{"compound": "rhombohedral ordered Hg₀.₄Zn₀.₆S₀.₆Se₀.₄", "space_group": "R3m", "method": "PBEsol", "energy of formation [eV/atom]": -0.5}
{"compound": "orthorhombic ordered Sn₀.₅Si₃.₅Ge₃C", "space_group": "Imm2", "method": "MACE-MPA-0 (machine-learned potential)", "energy of formation [eV/atom]": 0.3}
{"compound": "rhombohedral ordered Mg₀.₄Hg₀.₄Zn₀.₂S", "space_group": "R3m", "method": "LDA", "remark": "doubtful: it includes the strain energy of another functional's geometry", "energy of formation [eV/atom]": -0.8}
{"compound": "monoclinic Mn₂HF₃", "space_group": "P2₁/c", "method": "r2SCAN", "energy of formation [eV/atom]": -2.1}
{"compound": "α-K₂Hg₃Sn₂S₈", "method": "revPBE", "energy of formation [eV/atom]": -0.5}
{"compound": "tetragonal TaCuGa₂", "space_group": "P4/mmm", "method": "r2SCAN", "energy of formation [eV/atom]": -0.2}
{"compound": "triclinic C₄H₆N₄O₇", "space_group": "P1̄", "method": "r2SCAN+rVV10", "energy of formation [eV/atom]": -0.3}
{"compound": "monoclinic La₅Se₆", "space_group": "C2/m", "method": "r2SCAN+rVV10", "energy of formation [eV/atom]": -2.3}
{"compound": "monoclinic PbMoF₅", "space_group": "C2/c", "method": "r2SCAN+U", "energy of formation [eV/atom]": -2.7}
{"compound": "Mn2Pd3", "space_group": "I4/mmm", "method": "r2SCAN", "energy of formation [eV/atom]": -0.5}
{"compound": "tetragonal SrAuBi", "space_group": "P4/nmm", "method": "HSE06", "remark": "doubtful: it includes the strain energy of another functional's geometry", "energy of formation [eV/atom]": -0.7}
{"compound": "trigonal CsHgAsCl₆", "space_group": "P312", "method": "r2SCAN+rVV10", "energy of formation [eV/atom]": -1.1}
{"compound": "monoclinic ordered Na₀.₅Li₁.₅BeTeS", "space_group": "Cm", "method": "PBEsol", "energy of formation [eV/atom]": -0.9}
{"compound": "La2PdAg2Bi4", "space_group": "P4mm", "method": "r2SCAN+rVV10", "energy of formation [eV/atom]": -0.6}
{"compound": "orthorhombic Hf₃CBi₂", "space_group": "Immm", "method": "r2SCAN+rVV10", "energy of formation [eV/atom]": -0.5}
{"compound": "monoclinic HfVO₄", "space_group": "P2/c", "method": "r2SCAN", "energy of formation [eV/atom]": -3.2}
{"compound": "tetragonal ScCo₂As₂", "space_group": "P4/nmm", "method": "r2SCAN", "energy of formation [eV/atom]": -0.6}
{"compound": "cubic Hf₄O", "space_group": "Pm3̄m", "method": "HSE06", "remark": "doubtful: it includes the strain energy of another functional's geometry", "energy of formation [eV/atom]": -1.1}
{"compound": "monoclinic BaGe₃Se₄", "space_group": "Pm", "method": "r2SCAN+rVV10", "energy of formation [eV/atom]": -0.7}
{"compound": "tetragonal Co₄PtNi₄", "space_group": "I4/mmm", "method": "PBEsol", "energy of formation [eV/atom]": 0.0}
{"compound": "trigonal ordered In₀.₂₅Al₀.₇₅P₀.₇₅As₀.₂₅", "space_group": "P3m1", "method": "HSE06", "energy of formation [eV/atom]": -0.6}
{"compound": "Pt3Nb2S8", "space_group": "P-3m1", "method": "rVV10", "energy of formation [eV/atom]": -0.7}
{"compound": "cubic Co₂GaGe", "space_group": "Fm3̄m", "method": "MACE-MPA-0 (machine-learned potential)", "energy of formation [eV/atom]": -0.2}
{"compound": "rhombohedral Zn₆GaAl₁₂", "space_group": "R3̄", "method": "r2SCAN", "energy of formation [eV/atom]": 0.0}
{"compound": "Hg3BeTe4", "space_group": "P-43m", "method": "r2SCAN+rVV10", "energy of formation [eV/atom]": -0.2}
{"compound": "Zr3InN", "space_group": "P-1", "method": "r2SCAN", "energy of formation [eV/atom]": -1.0}
{"compound": "Ba3Sn5", "space_group": "Cmcm", "method": "r2SCAN", "energy of formation [eV/atom]": -0.7}
{"compound": "tetragonal Ca₂MgAg₄Al₃", "space_group": "P4̄m2", "method": "r2SCAN", "energy of formation [eV/atom]": -0.2}
{"compound": "tetragonal Rb₂CuBr₅", "space_group": "I4mm", "method": "r2SCAN+rVV10", "energy of formation [eV/atom]": -1.2}
{"compound": "CdSi₀.₂₅Sn₀.₇₅As₂", "space_group": "I4̄2d", "system": "random substitutional alloy", "method": "r2SCAN+rVV10", "energy of formation [eV/atom]": -0.2}
{"compound": "orthorhombic Ca₂Pd₂In", "space_group": "Cmmm", "method": "r2SCAN", "energy of formation [eV/atom]": -0.7}
{"compound": "tetragonal ordered ZnSn₀.₅Si₀.₅As₂", "space_group": "I4̄2m", "method": "HSE06", "energy of formation [eV/atom]": -0.3}